* monoclinic Zn2IrTi [P2_1/m]: r²SCAN partial DOS of Ti 3d states at EF per eV and Ti atom 0.75, partial DOS of Ir 5d states at EF per eV and Ir atom 0.35, partial DOS of Zn 3d states at EF per eV and Zn atom 0.014
* monoclinic ordered La3AsTe1.5Se0.5 [C2/m]: r²SCAN+rVV10 partial DOS of Se 4p states at EF per eV and Se atom 0.038
* rhombohedral AmFrTe2 [R-3m]: r²SCAN+rVV10 partial DOS of Am 6d states at EF per eV and Am atom 0.10, partial DOS of Am 5f states at EF per eV and Am atom 1.94, partial DOS of Te 5s states at EF per eV and Te atom 0.005, partial DOS of Te 5p states at EF per eV and Te atom 0.46
* tetragonal AlGa2RuBa [P4/mmm]: r²SCAN partial DOS of Ba 5d states at EF per eV and Ba atom 1.03, partial DOS of Ru 4d states at EF per eV and Ru atom 0.72, partial DOS of Ga 4s states at EF per eV and Ga atom 0.004, partial DOS of Ga 4p states at EF per eV and Ga atom 0.23, partial DOS of Al 3p states at EF per eV and Al atom 0.23
* tetragonal Ni3MnY2As4 [P-4m2]: r²SCAN partial DOS of Y 4d states at EF per eV and Y atom 0.25, partial DOS of Mn 3d states at EF per eV and Mn atom 0.46, partial DOS of Ni 3d states at EF per eV and Ni atom 0.50, partial DOS of As 4s states at EF per eV and As atom 0.040, partial DOS of As 4p states at EF per eV and As atom 0.22
* Y2PdCu3Al4 [P-4m2]: r²SCAN partial DOS of Y 4d states at EF per eV and Y atom 0.88, partial DOS of Pd 4d states at EF per eV and Pd atom 0.24, partial DOS of Cu 3d states at EF per eV and Cu atom 0.10, partial DOS of Al 3p states at EF per eV and Al atom 0.46
* HfPdSi [Pnma]: r²SCAN partial DOS of Hf 5d states at EF per eV and Hf atom 0.10, partial DOS of Pd 4d states at EF per eV and Pd atom 0.031, partial DOS of Si 3p states at EF per eV and Si atom 0.027
* monoclinic TaS3 [P2_1/m]: r²SCAN+rVV10 partial DOS of Ta 5d states at EF per eV and Ta atom 0.41, partial DOS of S 3p states at EF per eV and S atom 0.14
* tetragonal Ga3Au4AgSr2 [P-4m2]: r²SCAN partial DOS of Sr 4d states at EF per eV and Sr atom 0.42, partial DOS of Ag 4d states at EF per eV and Ag atom 0.046, partial DOS of Au 5d states at EF per eV and Au atom 0.095, partial DOS of Ga 4s states at EF per eV and Ga atom 0.064, partial DOS of Ga 4p states at EF per eV and Ga atom 0.64
* cubic GaNi6Y12 [Im-3]: r²SCAN partial DOS of Y 4d states at EF per eV and Y atom 0.90, partial DOS of Ni 3d states at EF per eV and Ni atom 0.42, partial DOS of Ga 4s states at EF per eV and Ga atom 0.012, partial DOS of Ga 4p states at EF per eV and Ga atom 0.52
* Sm-type Y: r²SCAN partial DOS of Y 4d states at EF per eV and Y atom 0.68
* triclinic ordered BaMg0.5Zn2.5 [P1]: r²SCAN partial DOS of Ba 5d states at EF per eV and Ba atom 0.86, partial DOS of Zn 3d states at EF per eV and Zn atom 0.006
* Pr5Ru3Al2 [I213]: r²SCAN partial DOS of Pr 5d states at EF per eV and Pr atom 0.54, partial DOS of Ru 4d states at EF per eV and Ru atom 0.45, partial DOS of Al 3p states at EF per eV and Al atom 0.52
* SrLaAuZn [P4mm]: r²SCAN partial DOS of Sr 4d states at EF per eV and Sr atom 0.69, partial DOS of La 5d states at EF per eV and La atom 0.88, partial DOS of La 4f states at EF per eV and La atom 0.12, partial DOS of Au 5d states at EF per eV and Au atom 0.060, partial DOS of Zn 3d states at EF per eV and Zn atom 0.009
* cubic BiRhBa3 [Pm-3m]: r²SCAN+rVV10 partial DOS of Ba 5d states at EF per eV and Ba atom 0.18, partial DOS of Rh 4d states at EF per eV and Rh atom 0.12, partial DOS of Bi 6s states at EF per eV and Bi atom 0.001, partial DOS of Bi 6p states at EF per eV and Bi atom 0.050
* monoclinic GaFe4V [C2/m]: r²SCAN partial DOS of V 3d states at EF per eV and V atom 0.75, partial DOS of Fe 3d states at EF per eV and Fe atom 0.52, partial DOS of Ga 4s states at EF per eV and Ga atom 0.061, partial DOS of Ga 4p states at EF per eV and Ga atom 0.17